ordered ZnSn0.5Si0.5N2 (I-4, tetragonal); DFT-PBE; volume of the unit cell (16 atoms) 194.1 Å³
TiAu4 (Pnma, orthorhombic); DFT-HSE06; volume of the unit cell 338.4 Å³; number of formula units Z 4
Sc2TaNbO8 (P-1, triclinic); DFT-PBEsol; unit-cell volume 141.4 Å³; number of formula units Z 1; volume per atom 11.78 Å³
RuCu (P4/mmm); DFT-r2SCAN; cell volume V 25.59 Å³; number of atoms in the cell 2
GePbSi2C3Sn (Pm, monoclinic); MACE-MPA-0 (machine-learned potential); conventional cell volume (8 atoms) 129.5 Å³
CdSiO3 (R-3c, rhombohedral); RPBE; volume of the unit cell (hexagonal axes, Z = 6) 293.3 Å³
Cs2SiF6 (Fm-3m, cubic); DFT-PBEsol; unit cell volume 687.3 Å³; number of atoms in the cell 36
ilmenite-type CaPbO3 (R-3); HISS+SOC; unit cell volume (hexagonal axes, 30 atoms) 421.6 Å³
L12 TiAl3; LAK; volume of the unit cell (Z = 1) 62.48 Å³; volume per atom 15.62 Å³
Hg2Cd4S3Se3 (P3m1, trigonal); DFT-HSE06; unit cell volume (12 atoms) 328.3 Å³
PtNiAl3 (P3m1, trigonal); DFT-PBE; conventional cell volume (Z = 1) 75.73 Å³
TeSeO5 (P-1, triclinic); r2SCAN+D4; cell volume V (Z = 2) 201.3 Å³
double perovskite Sr2ZnTeO6 (I4/m, tetragonal); DFT-r2SCAN; unit cell volume (Z = 2) 251.2 Å³
In2S3 (Imm2, orthorhombic); DFT-PBE; unit cell volume (Z = 2) 280.2 Å³
CoAu3 (P4/mmm, tetragonal); DFT-HSE06 (remark: not the ground state); volume of the unit cell 65.94 Å³; number of atoms in the cell 4; volume per atom 16.48 Å³
cubic NO2 (Im-3); r2SCAN+D3(BJ)-ATM; volume of the conventional unit cell 459.0 Å³; number of formula units Z 12
Sn2PtSe6 (P-31m); rVV10; cell volume (Z = 1) 232.7 Å³
AgHgPS4 (Pc, monoclinic); DFT-r2SCAN; cell volume (14 atoms) 312.6 Å³
CaBi2Br2 (R-3m); rev-vdW-DF2; unit cell volume (hexagonal axes) 540.8 Å³; number of atoms in the cell 15; volume per atom 36.05 Å³
Sr2ZrSnO6 (Fm-3m, cubic); rigid-ion Morse (force field); unit-cell volume (Z = 4) 556.5 Å³
Pd2AgBi (Fm-3m, cubic); PET-OMAD-S (machine-learned potential); unit cell volume (16 atoms) 281.9 Å³
Mo2VReS8 (Imm2); rVV10; unit cell volume (Z = 2) 436.1 Å³
BaGaSnSb3 (P21/m, monoclinic); GAM; unit-cell volume 458.5 Å³; number of atoms in the cell 12
TlMgYCl6 (P312, trigonal); r2SCAN+SOC; unit-cell volume (Z = 1) 272.6 Å³; volume per atom 30.29 Å³